Simulation summary

SnNb3O6 [P63/mcm] was studied in r2SCAN, where its D(E$_{F}$) with spin-orbit interaction equals 0.23 per eV per atom.
CuHgUI$_{6}$ (copper mercury uranium iodide) [C2] was studied in r2SCAN+rVV10, where its D(E$_{F}$) with spin-orbit interaction equals 0.25 per eV per atom.
Hf9InSn2 [P4/mmm] was studied in r2SCAN, where its D(E$_{F}$) with spin-orbit interaction equals 0.61 per eV per atom.
Within r2SCAN, the Y-Pd-Pb compound Y$_{2}$Pd$_{2}$Pb [P4/mbm] is found to have a D(E$_{F}$) with spin-orbit interaction of 0.53 per eV per atom.
the La-Mg-Pt-In compound La$_{3}$Mg$_{3}$Pt$_{2}$In [P$\bar{6}$2m] was studied in r2SCAN, where its D(E$_{F}$) with spin-orbit interaction equals 0.53 per eV per atom.
Within r2SCAN+rVV10, NaAgMnTe3 [P21/m] is found to have a D(E$_{F}$) with spin-orbit interaction of 0.32 per eV per atom.
MgHfPd4Zn2 [P4/mmm] was studied in r2SCAN, where its D(E$_{F}$) with spin-orbit interaction equals 0.43 per eV per atom.
HfTi$_{3}$CN$_{3}$ [Pm$\bar{3}$m] was studied in r2SCAN, where its D(E$_{F}$) with spin-orbit interaction equals 0.36 per eV per atom and its spin-orbit-corrected cohesive energy E$_{coh}$ equals 6.95 eV atom⁻¹.
the Sr-Mg-Sn compound SrMgSn [P$\bar{6}$2m] was studied in r2SCAN, where its D(E$_{F}$) with spin-orbit interaction equals 0.02 per eV per atom.
Within r2SCAN, the Ag-Au-Zn compound AgAu$_{2}$Zn$_{8}$ [Immm] is found to have a D(E$_{F}$) with spin-orbit interaction of 0.22 per eV per atom.
Within r2SCAN, the Ag-Au compound AgAu$_{3}$ [P6$_{3}$/mmc] is found to have a D(E$_{F}$) with spin-orbit interaction of 0.27 per eV per atom.
the Mg-Rh-Au compound Mg$_{5}$RhAu [P4/mmm] was studied in r2SCAN, where its D(E$_{F}$) with spin-orbit interaction equals 0.40 per eV per atom.
the Hf-Co-Ni compound Hf$_{3}$Co$_{2}$Ni [Cmmm] was studied in r2SCAN, where its D(E$_{F}$) with spin-orbit interaction equals 0.60 per eV per atom and its spin-orbit-corrected cohesive energy E$_{coh}$ equals 5.71 eV atom⁻¹.
Within r2SCAN, the Ta-W-Mo compound Ta$_{2}$WMo$_{8}$ [C2/m] is found to have a D(E$_{F}$) with spin-orbit interaction of 0.45 per eV per atom.
Within r2SCAN, LaPt2SnSb [P4/nmm] is found to have a D(E$_{F}$) with spin-orbit interaction of 0.38 per eV per atom.
Within r2SCAN, the Ir-Au-Zn compound IrAuZn$_{2}$ [P4/mmm] is found to have a D(E$_{F}$) with spin-orbit interaction of 0.23 per eV per atom.
Within r2SCAN, the Co-Ni-Pt compound Co$_{2}$Ni$_{7}$Pt$_{2}$ [C2/m] is found to have a D(E$_{F}$) with spin-orbit interaction of 1.07 per eV per atom and a spin-orbit-corrected cohesive energy E$_{coh}$ of 4.72 eV atom⁻¹.
Within r2SCAN, PtAl$_{4}$B (platinum aluminum boride) [I4$_{1}$/amd] is found to have a D(E$_{F}$) with spin-orbit interaction of 0.29 per eV per atom and a spin-orbit-corrected cohesive energy E$_{coh}$ of 4.77 eV atom⁻¹.
Within r2SCAN, the Hf-Pd-Zn-Sn compound HfPd$_{4}$Zn$_{2}$Sn [P4/mmm] is found to have a D(E$_{F}$) with spin-orbit interaction of 0.45 per eV per atom.
NaMn$_{3}$I$_{8}$ (sodium manganese iodide) [R$\bar{3}$m] was studied in r2SCAN+U+rVV10, where its D(E$_{F}$) with spin-orbit interaction equals 0.68 per eV per atom.
Within r2SCAN+rVV10, Ag2CuSbSe4 [I-42m] is found to have a D(E$_{F}$) with spin-orbit interaction of 0.12 per eV per atom.
TaWMo2 [Fm-3m] was studied in r2SCAN, where its D(E$_{F}$) with spin-orbit interaction equals 0.48 per eV per atom.